Calculated properties

compound, space group, theory, result
Hg3(SeO4)(TeO3)2, "P21, #4", r²SCAN+rVV10, V_zz(Se) 1.15 ×10²¹ V/m²; η_Q(Se) 0.69
ScTi2P, "Cmcm, #63", r2SCAN, V_zz(Sc) -1.66 ×10²¹ V/m²; η_Q(Sc) 0.68; magnitude of C_Q(Sc) 8.83 MHz; highest-frequency Sc NQR line 1.80 MHz; V_zz(Ti) -1.71 ×10²¹ V/m²; η_Q(Ti) 0.68
Ba2Ti3Ir4O18, "P21/c, #14", r2SCAN, V_zz(Ba) 5.83 ×10²¹ V/m²; η_Q(Ba) 0.24; magnitude of C_Q(Ba) 33.3 MHz; highest-frequency Ba NQR line 16.8 MHz
Rb4BiH, "Cmcm, #63", r²SCAN+rVV10, V_zz(Bi) -11.0 ×10²¹ V/m²; η_Q(Bi) 0.08; magnitude of C_Q(Bi) 112 MHz; highest-frequency Bi NQR line 18.6 MHz; V_zz(H) -0.09 ×10²¹ V/m²; η_Q(H) 0.33
Ga2TeSeS, "Cc, #9", r²SCAN+rVV10, V_zz(Te) -23.5 ×10²¹ V/m²; η_Q(Te) 0.49; V_zz(Se) -32.9 ×10²¹ V/m²; η_Q(Se) 0.48; V_zz(S) -11.1 ×10²¹ V/m²; η_Q(S) 0.15
YTiSi2O7, "C2, #5", r²SCAN+U, V_zz(Si) 2.43 ×10²¹ V/m²; η_Q(Si) 0.75
Cu6CoO8, "Fm-3m, #225", r²SCAN+U, V_zz(Cu) -2.40 ×10²¹ V/m²; η_Q(Cu) 0.52; magnitude of C_Q(Cu) 12.8 MHz; highest-frequency Cu NQR line 6.67 MHz; V_zz(Co) 0.00 ×10²¹ V/m²; V_zz(O) -9.30 ×10²¹ V/m²
RbTlZn2Cl8, "P-1, #2", r²SCAN+rVV10, V_zz(Zn) 4.54 ×10²¹ V/m²; η_Q(Zn) 0.98; magnitude of C_Q(Zn) 13.4 MHz; highest-frequency Zn NQR line 3.56 MHz
W3TeO12, P1, r2SCAN, V_zz(Te) -1.08 ×10²¹ V/m²; η_Q(Te) 0.28
Ba2Mg9Al3, "C2/c, #15", r2SCAN, V_zz(Ba) 2.23 ×10²¹ V/m²; η_Q(Ba) 0.33; magnitude of C_Q(Ba) 12.7 MHz; highest-frequency Ba NQR line 6.48 MHz
KTlB2Br8, "R-3, #148", r²SCAN+rVV10, V_zz(K) -0.185 ×10²¹ V/m²; η_Q(K) 0.00; magnitude of C_Q(K) 0.270 MHz; highest-frequency K NQR line 0.135 MHz; V_zz(Tl) -5.78 ×10²¹ V/m²; η_Q(Tl) 0.00
Pb2CdCl6, "Pnnm, #58", r²SCAN+rVV10, V_zz(Pb) 5.51 ×10²¹ V/m²; η_Q(Pb) 0.35; V_zz(Cd) -1.23 ×10²¹ V/m²; η_Q(Cd) 0.13
Ba2TaMoO6, "Fm-3m, #225", r²SCAN+U, V_zz(O) 3.30 ×10²¹ V/m²; η_Q(O) 0.06; magnitude of C_Q(O) 2.04 MHz; highest-frequency O NQR line 0.612 MHz
Mn2Am3Sb3O14, "R-3m, #166", r²SCAN+U, V_zz(Sb) -14.1 ×10²¹ V/m²; η_Q(Sb) 0.13; magnitude of C_Q(Sb) 186 MHz; highest-frequency Sb NQR line 55.5 MHz
ordered NiSn0.5Ge0.5, "P-6m2, #187", r2SCAN, V_zz(Ni) -2.36 ×10²¹ V/m²; η_Q(Ni) 0.00; magnitude of C_Q(Ni) 9.24 MHz; highest-frequency Ni NQR line 4.62 MHz; V_zz(Sn) 8.50 ×10²¹ V/m²; η_Q(Sn) 0.00
V3AlN, Cmcm, r2SCAN, V_zz(Al) 2.30 ×10²¹ V/m²; η_Q(Al) 0.37; magnitude of C_Q(Al) 8.16 MHz; highest-frequency Al NQR line 2.38 MHz; V_zz(N) 0.41 ×10²¹ V/m²; η_Q(N) 0.85
Ba3SiS5, "I4/mcm, #140", r²SCAN+rVV10, V_zz(Si) -0.55 ×10²¹ V/m²; η_Q(Si) 0.00
K2TlNpCl6, "P21/c, #14", r²SCAN+U, V_zz(K) 1.15 ×10²¹ V/m²; η_Q(K) 0.89; magnitude of C_Q(K) 1.68 MHz; highest-frequency K NQR line 0.944 MHz; V_zz(Tl) -3.70 ×10²¹ V/m²; η_Q(Tl) 0.43
Pd8PtAl2, "C2/m, #12", r2SCAN, V_zz(Al) 0.31 ×10²¹ V/m²; η_Q(Al) 0.41; magnitude of C_Q(Al) 1.09 MHz; highest-frequency Al NQR line 0.318 MHz
BiRhSe, "P213, #198", r2SCAN, V_zz(Se) 2.64 ×10²¹ V/m²; η_Q(Se) 0.00
La3AgAl3Sn2, "P-62m, #189", r2SCAN, V_zz(Al) 1.16 ×10²¹ V/m²; η_Q(Al) 0.49; magnitude of C_Q(Al) 4.13 MHz; highest-frequency Al NQR line 1.19 MHz; V_zz(Sn) -20.4 ×10²¹ V/m²; η_Q(Sn) 0.00
Na3Cd2NpSe6, "C2/m, #12", r²SCAN+rVV10, V_zz(Cd) 0.24 ×10²¹ V/m²; η_Q(Cd) 0.40
Rh2SnAs, "P21/m, #11", r2SCAN, V_zz(Sn) -7.45 ×10²¹ V/m²; η_Q(Sn) 0.54; V_zz(As) 8.49 ×10²¹ V/m²; η_Q(As) 0.74; magnitude of C_Q(As) 63.8 MHz; highest-frequency As NQR line 34.7 MHz
ZnAuO2, "R-3m, #166", r2SCAN, V_zz(Zn) 1.03 ×10²¹ V/m²; η_Q(Zn) 0.00; magnitude of C_Q(Zn) 3.03 MHz; highest-frequency Zn NQR line 0.910 MHz; V_zz(O) 8.04 ×10²¹ V/m²; η_Q(O) 0.00
Rb2AgAsS4, "P-1, #2", r²SCAN+rVV10, V_zz(Ag) 11.4 ×10²¹ V/m²; η_Q(Ag) 0.27; V_zz(As) -2.37 ×10²¹ V/m²; η_Q(As) 0.70; magnitude of C_Q(As) 17.8 MHz; highest-frequency As NQR line 9.62 MHz
CsYHgF6, "Imma, #74", r2SCAN, V_zz(Cs) -2.02 ×10²¹ V/m²; η_Q(Cs) 0.25; magnitude of C_Q(Cs) 0.168 MHz; highest-frequency Cs NQR line 0.036 MHz; V_zz(Y) -4.38 ×10²¹ V/m²; η_Q(Y) 0.62
KFe2Cl6, "P-1, #2", r²SCAN+U+rVV10, V_zz(K) -0.83 ×10²¹ V/m²; η_Q(K) 0.78; magnitude of C_Q(K) 1.21 MHz; highest-frequency K NQR line 0.666 MHz
La2Pt9Al16, "Immm, #71", r2SCAN, V_zz(La) -9.16 ×10²¹ V/m²; η_Q(La) 0.05; magnitude of C_Q(La) 45.6 MHz; highest-frequency La NQR line 9.77 MHz
LaMgFeAl2, "P4/mmm, #123", r2SCAN, V_zz(La) -0.02 ×10²¹ V/m²; V_zz(Mg) -2.66 ×10²¹ V/m²; η_Q(Mg) 0.00; magnitude of C_Q(Mg) 12.8 MHz; highest-frequency Mg NQR line 3.84 MHz; V_zz(Fe) 0.30 ×10²¹ V/m²
Sr3Ca4Ag4, Immm, r2SCAN, V_zz(Ca) 0.53 ×10²¹ V/m²; η_Q(Ca) 0.57; magnitude of C_Q(Ca) 0.526 MHz; highest-frequency Ca NQR line 0.109 MHz
La3Y2Rh2, "C2/m, #12", r2SCAN, V_zz(Y) 7.51 ×10²¹ V/m²; η_Q(Y) 0.65; V_zz(Rh) 5.09 ×10²¹ V/m²; η_Q(Rh) 0.54
Y2Ni16Al, "R3m, #160", r2SCAN, V_zz(Al) 0.10 ×10²¹ V/m²; η_Q(Al) 0.00; magnitude of C_Q(Al) 0.355 MHz; highest-frequency Al NQR line 0.107 MHz